According to r2SCAN+SOC, electrons in TiP2O6F2 in P-3m1 has a thermoelectric power (TEP) at 900 K with doping of 1e+18 per cubic centimetre of -794 uV/K, a thermoelectric power (TEP) at 900 K with doping of 1e+19 per cubic centimetre of -596 uV/K, a thermoelectric power (TEP) at 900 K with doping of 1e+20 per cubic centimetre of -400 uV/K and a thermoelectric power (TEP) at 900 K with doping of 1e+21 per cubic centimetre of -220 uV/K.